First-principles data

ordered Cs₀.₇₅K₀.₂₅Au (Pmmm) by r²SCAN → calculated direct band gap with SOC 0.95 eV